According to DFT-r2SCAN, Y3PdIn3Ge2 [P-62m] has a size of the Ge NMR quadrupolar coupling C_Q of 50.6 MHz and a max. NQR freq. (Ge) of 8.44 MHz.
According to DFT-r2SCAN, Ba1 Mg6 Sr1 [No. 38] has a size of the Sr NMR quadrupolar coupling C_Q of 13.5 MHz and a max. NQR freq. (Sr) of 2.18 MHz.
According to r2SCAN+U, Co3 Mg1 Ni1 O8 [No. 166] has a size of the Ni NMR quadrupolar coupling C_Q of 4.85 MHz, a max. NQR freq. (Ni) of 2.43 MHz, a principal component of the electric field gradient at the cobalt site of -13.5 ×10²¹ V/m², a Co-site field-gradient asymmetry parameter of 0.71, a size of the Co NMR quadrupolar coupling C_Q of 137 MHz and a max. NQR freq. (Co) of 27.9 MHz.
According to DFT-r2SCAN, HfNiCuAl [P-6m2] has a size of the Cu NMR quadrupolar coupling C_Q of 1.66 MHz, a max. NQR freq. (Cu) of 0.831 MHz, a principal component of the electric field gradient at the aluminum site of 3.82 ×10²¹ V/m², an Al-site field-gradient asymmetry parameter of 0.00, a size of the Al NMR quadrupolar coupling C_Q of 13.5 MHz and a max. NQR freq. (Al) of 4.06 MHz.
According to r2SCAN+rVV10, Br6 Cs1 Hf1 Rb1 [No. 163] has a size of the Rb NMR quadrupolar coupling C_Q of 7.21 MHz, a max. NQR freq. (Rb) of 3.61 MHz, a principal component of the electric field gradient at the hafnium site of 0.28 ×10²¹ V/m², a Hf-site field-gradient asymmetry parameter of 0.00, a size of the Hf NMR quadrupolar coupling C_Q of 22.8 MHz and a max. NQR freq. (Hf) of 4.88 MHz.
At the DFT-r2SCAN level, Mg2PdCu [P4/mmm] shows a size of the Pd NMR quadrupolar coupling C_Q of 43.5 MHz, a max. NQR freq. (Pd) of 13.0 MHz, a principal component of the electric field gradient at the copper site of 0.99 ×10²¹ V/m², a Cu-site field-gradient asymmetry parameter of 0.00, a size of the Cu NMR quadrupolar coupling C_Q of 5.28 MHz and a max. NQR freq. (Cu) of 2.64 MHz.
According to DFT-r2SCAN, Co1 Cu1 Ta4 [No. 124] has a size of the Co NMR quadrupolar coupling C_Q of 6.25 MHz, a max. NQR freq. (Co) of 1.34 MHz, a principal component of the electric field gradient at the copper site of 3.90 ×10²¹ V/m², a Cu-site field-gradient asymmetry parameter of 0.00, a size of the Cu NMR quadrupolar coupling C_Q of 20.7 MHz and a max. NQR freq. (Cu) of 10.4 MHz.
According to DFT-r2SCAN, Ca1 Pt2 Sr1 [No. 187] has a size of the Ca NMR quadrupolar coupling C_Q of 2.66 MHz and a max. NQR freq. (Ca) of 0.569 MHz.
At the DFT-r2SCAN level, Ga2 Ge2 In1 Rh1 Sc3 [No. 38] shows a size of the Ge NMR quadrupolar coupling C_Q of 38.4 MHz and a max. NQR freq. (Ge) of 6.39 MHz.
According to r2SCAN+rVV10, K1 Pt1 Rb1 Se2 [No. 44] has a size of the K NMR quadrupolar coupling C_Q of 1.76 MHz, a max. NQR freq. (K) of 1.02 MHz, a principal component of the electric field gradient at the selenium site of -23.3 ×10²¹ V/m² and a Se-site field-gradient asymmetry parameter of 0.43.
At the r2SCAN+rVV10 level, Ba2 Cs2 S6 U1 [No. 12] shows a size of the Ba NMR quadrupolar coupling C_Q of 46.5 MHz, a max. NQR freq. (Ba) of 23.7 MHz, a principal component of the electric field gradient at the uranium site of 4.51 ×10²¹ V/m² and a U-site field-gradient asymmetry parameter of 0.01.
At the DFT-r2SCAN level, Ca2 Li3 O6 Ru1 [No. 12] shows a size of the Ru NMR quadrupolar coupling C_Q of 23.9 MHz and a max. NQR freq. (Ru) of 6.90 MHz.
At the DFT-r2SCAN level, Ba1 Mg4 Sn2 [No. 136] shows a size of the Mg NMR quadrupolar coupling C_Q of 3.19 MHz, a max. NQR freq. (Mg) of 0.941 MHz, a principal component of the electric field gradient at the tin site of 11.5 ×10²¹ V/m² and a Sn-site field-gradient asymmetry parameter of 0.49.
At the DFT-r2SCAN level, Co2 Li1 N3 Sr2 [No. 15] shows a size of the Sr NMR quadrupolar coupling C_Q of 38.5 MHz, a max. NQR freq. (Sr) of 6.20 MHz, a principal component of the electric field gradient at the cobalt site of -5.61 ×10²¹ V/m², a Co-site field-gradient asymmetry parameter of 0.91, a size of the Co NMR quadrupolar coupling C_Q of 57.0 MHz and a max. NQR freq. (Co) of 11.1 MHz.
At the DFT-r2SCAN level, Sr2Ir3CuGe4 [P-4m2] shows a size of the Cu NMR quadrupolar coupling C_Q of 20.4 MHz and a max. NQR freq. (Cu) of 10.2 MHz.
At the DFT-r2SCAN level, In2 Mg7 Ni2 [No. 71] shows a size of the In NMR quadrupolar coupling C_Q of 122 MHz and a max. NQR freq. (In) of 20.2 MHz.
According to DFT-r2SCAN, Co1 La2 Pd1 [No. 38] has a size of the Co NMR quadrupolar coupling C_Q of 44.8 MHz and a max. NQR freq. (Co) of 9.57 MHz.
At the DFT-r2SCAN level, In2 Ir1 Sr1 [No. 63] shows a size of the In NMR quadrupolar coupling C_Q of 203 MHz and a max. NQR freq. (In) of 33.7 MHz.
At the DFT-r2SCAN level, Ca1 Zn2 [No. 74] shows a size of the Zn NMR quadrupolar coupling C_Q of 7.01 MHz and a max. NQR freq. (Zn) of 1.88 MHz.
According to DFT-r2SCAN, Cu1 La2 S5 Ti1 [No. 36] has a size of the Ti NMR quadrupolar coupling C_Q of 10.1 MHz and a max. NQR freq. (Ti) of 2.17 MHz.
At the DFT-r2SCAN level, Ba4Cu3O6Se [Im-3m] shows a size of the Cu NMR quadrupolar coupling C_Q of 3.56 MHz, a max. NQR freq. (Cu) of 1.78 MHz, a principal component of the electric field gradient at the oxygen site of 13.8 ×10²¹ V/m², an O-site field-gradient asymmetry parameter of 0.00, a size of the O NMR quadrupolar coupling C_Q of 8.57 MHz and a max. NQR freq. (O) of 2.57 MHz.
According to r2SCAN+rVV10, C4H9NO4S [No. 7] has a size of the S NMR quadrupolar coupling C_Q of 44.2 MHz and a max. NQR freq. (S) of 23.6 MHz.
According to DFT-r2SCAN, Li4CuNBr2 [Immm] has a size of the Cu NMR quadrupolar coupling C_Q of 55.4 MHz, a max. NQR freq. (Cu) of 27.8 MHz, a principal component of the electric field gradient at the nitrogen site of 3.15 ×10²¹ V/m², a N-site field-gradient asymmetry parameter of 0.22, a size of the N NMR quadrupolar coupling C_Q of 1.56 MHz and a max. NQR freq. (N) of 1.25 MHz.
At the r2SCAN+rVV10 level, Br4 Ga1 Na1 Tl2 [No. 10] shows a size of the Ga NMR quadrupolar coupling C_Q of 1.75 MHz and a max. NQR freq. (Ga) of 0.947 MHz.